NpHgPb2O8 in Cmmm; r²SCAN; average atomic basin volume of lead from Bader analysis: 14.4 Å³; average atomic basin volume of mercury from Bader analysis: 18.1 Å³; average atomic basin volume of neptunium from Bader analysis: 14.0 Å³; average atomic basin volume of oxygen from Bader analysis: 14.2 Å³
monoclinic potassium hexabromotellurate; r2SCAN+rVV10; average atomic basin volume of potassium from Bader analysis: 22.1 Å³; average atomic basin volume of tellurium from Bader analysis: 19.5 Å³; average atomic basin volume of bromine from Bader analysis: 38.9 Å³
MgBeSe2 in Cm; r²SCAN; average atomic basin volume of magnesium from Bader analysis: 6.7 Å³; average atomic basin volume of beryllium from Bader analysis: 2.5 Å³; average atomic basin volume of selenium from Bader analysis: 38.2 Å³
Rh4Mg8B in Fd-3m; r²SCAN; average atomic basin volume of magnesium from Bader analysis: 7.2 Å³; average atomic basin volume of rhodium from Bader analysis: 39.6 Å³; average atomic basin volume of boron from Bader analysis: 7.7 Å³
PdNi3TiHf2As4 in Pm; r²SCAN; average atomic basin volume of hafnium from Bader analysis: 13.3 Å³; average atomic basin volume of titanium from Bader analysis: 10.5 Å³; average atomic basin volume of nickel from Bader analysis: 12.7 Å³; average atomic basin volume of palladium from Bader analysis: 17.6 Å³; average atomic basin volume of arsenic from Bader analysis: 20.2 Å³
Al4ZrCa in F-43m; r²SCAN; average atomic basin volume of calcium from Bader analysis: 13.1 Å³; average atomic basin volume of zirconium from Bader analysis: 19.2 Å³; average atomic basin volume of aluminum from Bader analysis: 20.5 Å³
CePt4B in P6/mmm; r²SCAN; average atomic basin volume of cerium from Bader analysis: 19.1 Å³; average atomic basin volume of platinum from Bader analysis: 18.4 Å³; average atomic basin volume of boron from Bader analysis: 6.3 Å³
PtIrSrGe2 in P4/nmm; r²SCAN; average atomic basin volume of strontium from Bader analysis: 17.2 Å³; average atomic basin volume of iridium from Bader analysis: 22.2 Å³; average atomic basin volume of platinum from Bader analysis: 24.7 Å³; average atomic basin volume of germanium from Bader analysis: 15.8 Å³
Yb8Si11 in Imm2; r²SCAN; average atomic basin volume of ytterbium from Bader analysis: 16.6 Å³; average atomic basin volume of silicon from Bader analysis: 23.2 Å³
GaAu5La6 in Immm; r²SCAN; average atomic basin volume of lanthanum from Bader analysis: 23.1 Å³; average atomic basin volume of gold from Bader analysis: 31.2 Å³; average atomic basin volume of gallium from Bader analysis: 28.2 Å³
CdPd3 in I4/mmm; r²SCAN; average atomic basin volume of palladium from Bader analysis: 16.3 Å³; average atomic basin volume of cadmium from Bader analysis: 14.6 Å³
Al2Au4Ti3 in P-3m1; r²SCAN; average atomic basin volume of titanium from Bader analysis: 11.2 Å³; average atomic basin volume of gold from Bader analysis: 24.0 Å³; average atomic basin volume of aluminum from Bader analysis: 9.8 Å³
AgBSe2 in Cm; r2SCAN+rVV10; average atomic basin volume of silver from Bader analysis: 23.3 Å³; average atomic basin volume of boron from Bader analysis: 7.5 Å³; average atomic basin volume of selenium from Bader analysis: 31.3 Å³
Au2P3 in C2/m; r²SCAN; average atomic basin volume of gold from Bader analysis: 22.3 Å³; average atomic basin volume of phosphorus from Bader analysis: 17.1 Å³
TcEu3O6 in R-3; r²SCAN; average atomic basin volume of europium from Bader analysis: 16.8 Å³; average atomic basin volume of technetium from Bader analysis: 10.9 Å³; average atomic basin volume of oxygen from Bader analysis: 14.7 Å³
Ga4Pt2ScY in Amm2; r²SCAN; average atomic basin volume of yttrium from Bader analysis: 14.7 Å³; average atomic basin volume of scandium from Bader analysis: 11.7 Å³; average atomic basin volume of platinum from Bader analysis: 24.5 Å³; average atomic basin volume of gallium from Bader analysis: 16.3 Å³
PtNi2Se4 in P-1; r²SCAN; average atomic basin volume of nickel from Bader analysis: 11.8 Å³; average atomic basin volume of platinum from Bader analysis: 18.4 Å³; average atomic basin volume of selenium from Bader analysis: 21.5 Å³
Ga2Zr2Sc in P4/mbm; r²SCAN; average atomic basin volume of scandium from Bader analysis: 13.1 Å³; average atomic basin volume of zirconium from Bader analysis: 18.9 Å³; average atomic basin volume of gallium from Bader analysis: 24.6 Å³
Pd4InSi in Pnma; r²SCAN; average atomic basin volume of palladium from Bader analysis: 17.0 Å³; average atomic basin volume of indium from Bader analysis: 16.1 Å³; average atomic basin volume of silicon from Bader analysis: 9.9 Å³
Rh2Mg9Ba in I41/amd; r²SCAN; average atomic basin volume of barium from Bader analysis: 30.9 Å³; average atomic basin volume of magnesium from Bader analysis: 12.5 Å³; average atomic basin volume of rhodium from Bader analysis: 62.2 Å³
Sc6PtBi2 in P-62m; r²SCAN; average atomic basin volume of scandium from Bader analysis: 14.2 Å³; average atomic basin volume of platinum from Bader analysis: 41.2 Å³; average atomic basin volume of bismuth from Bader analysis: 42.5 Å³
AlInSr in C2/m; r²SCAN; average atomic basin volume of strontium from Bader analysis: 21.1 Å³; average atomic basin volume of indium from Bader analysis: 35.0 Å³; average atomic basin volume of aluminum from Bader analysis: 26.2 Å³
PuY3S6 in P21/m; r²SCAN; average atomic basin volume of yttrium from Bader analysis: 14.5 Å³; average atomic basin volume of plutonium from Bader analysis: 20.3 Å³; average atomic basin volume of sulfur from Bader analysis: 28.7 Å³
AgRh2Y5 in I4/mcm; r²SCAN; average atomic basin volume of yttrium from Bader analysis: 19.2 Å³; average atomic basin volume of rhodium from Bader analysis: 32.0 Å³; average atomic basin volume of silver from Bader analysis: 38.9 Å³